First-principles data

Compound; Symmetry; Method; Distance to the next valence band of its spin [eV]
Ra4Cu2Sc2O9; Fmmm; r²SCAN; 0.01